When calcite-type aluminium orthoborate (R-3c) is calculated with r2SCAN, the isotropic average of the static dielectric tensor is 8.1, the average polar optical phonon (POP) energy is 108 meV and the ⟨ħω_ph⟩ is 76 meV.
We ran r2SCAN on Sn2In2Ir3 (C2/m) and found that its ε_2^inter(0.5 eV) is 67, its ε_2^inter(0.75 eV) is 51, its ε_2^inter(1 eV) is 36, its ε_2^inter(1.25 eV) is 27, its ε_2^inter(1.5 eV) is 20 and its ε_2^inter(2 eV) is 14.